Computed values

PBE run on Li₃As (space group Fm-3m) finished: unit cell volume = 230.4 Å³, number of atoms in the cell = 16
r2SCAN+rVV10 run on Sr₂ZnWO₆ (space group P2₁/c) finished: volume of the unit cell (20 atoms) = 247.4 Å³, volume per atom = 12.37 Å³
r2SCAN run on MgHf3Pt2 (space group Fd-3m) finished: unit-cell volume = 1830 Å³, number of formula units Z = 16
r2SCAN run on Heusler Au₂HfIn finished: unit cell volume = 304.5 Å³, number of formula units Z = 4
PBEsol run on Ti2TaVN6 (space group P4mm) finished: conventional cell volume (10 atoms) = 141.0 Å³
r2SCAN+rVV10 run on BeIBr (space group Ima2) finished: unit-cell volume (Z = 4) = 367.7 Å³
PBE run on Cs₂TlVF₆ (space group Fm-3m) finished: conventional cell volume (Z = 4) = 828.0 Å³
HISS run on Sb₂InSn (space group P4/mmm) finished: unit cell volume = 112.1 Å³, number of atoms in the cell = 4
r2SCAN+rVV10 run on Tl₂CdGeBr₆ (space group R3) finished: unit cell volume (hexagonal axes, 30 atoms) = 938.4 Å³
PBE run on CoTe (space group P63/mmc) finished: unit cell volume = 70.10 Å³, number of atoms in the cell = 4, volume per atom = 17.52 Å³
r2SCAN+rVV10 run on SeS₃ (space group P2₁) finished: unit cell volume = 430.1 Å³, number of atoms in the cell = 16
rSCAN run on wurtzite MgTe finished: volume of the conventional unit cell = 135.3 Å³, number of atoms in the cell = 4
PBE run on WTiC₂ (space group P-6m2) finished: unit cell volume (Z = 1) = 42.49 Å³
r2SCAN run on Sc₃MgRh₂ (space group P4/mmm) finished: volume of the conventional unit cell = 113.0 Å³, number of formula units Z = 1, volume per atom = 18.84 Å³
PET-OMAD-S (machine-learned potential) run on zinc-blende CdO finished: cell volume = 129.5 Å³, number of atoms in the cell = 8
r2SCAN run on ErCoGa (space group Pnma) finished: volume of the conventional unit cell = 210.1 Å³, number of atoms in the cell = 12
PBEsol run on Ta2NbMo9 (space group Immm) finished: unit cell volume = 379.0 Å³, number of atoms in the cell = 24, volume per atom = 15.79 Å³
PBEsol run on Ni₂AgCuIn₂ (space group P-6m2) finished: conventional cell volume (6 atoms) = 90.54 Å³
PET-OMat-S (machine-learned potential) run on Co₄LiIn₃ (space group P4/mmm) finished: volume of the conventional unit cell (Z = 1) = 114.9 Å³
PET-MAD-S 1.6 (machine-learned potential) run on Te (space group Pmc2₁) (remark: doubtful) finished: volume of the unit cell = 129.8 Å³, number of atoms in the cell = 4, volume per atom = 32.45 Å³
PET-OMat-S (machine-learned potential) run on Ti6Nb3FeCo2 (space group Cmmm) finished: volume of the conventional unit cell = 369.1 Å³, number of atoms in the cell = 24, volume per atom = 15.38 Å³
rVV10 run on Bi4S4ICl3 (space group P3m1) finished: cell volume V = 360.8 Å³, number of formula units Z = 1
HSE06 run on RhSb3 (space group Im-3) finished: conventional cell volume = 794.9 Å³, number of atoms in the cell = 32, volume per atom = 24.84 Å³
r2SCAN+D3(BJ) run on Sc₂N (space group P6₃mc) finished: volume of the unit cell (6 atoms) = 94.80 Å³, volume per atom = 15.80 Å³
r2SCAN+rVV10 run on Ta3TeBr7 (space group Cm) finished: cell volume V = 597.7 Å³, number of atoms in the cell = 22
r2SCAN run on AlSi₃C₃N (space group P3m1) finished: unit cell volume (Z = 1) = 82.96 Å³
PBEsol run on TbSCl (space group P4/nmm) finished: unit cell volume (Z = 2) = 122.2 Å³
r2SCAN+D3(BJ)-ATM run on Ta₃Mo (space group Cmmm) finished: unit cell volume = 275.4 Å³, number of formula units Z = 4
WC run on ZrTiSi (space group I4/mmm) finished: conventional cell volume = 206.2 Å³, number of formula units Z = 4
r2SCAN run on ScTa₂Fe₃ (space group P4/mmm) finished: volume of the unit cell (6 atoms) = 88.08 Å³
HSE06+D3 run on Bi₂TiO₄Cl₂ (space group I4/mmm) finished: unit-cell volume (18 atoms) = 292.7 Å³
rev-vdW-DF2 run on AlGa₂S₃ (space group Cm) finished: cell volume (Z = 4) = 525.9 Å³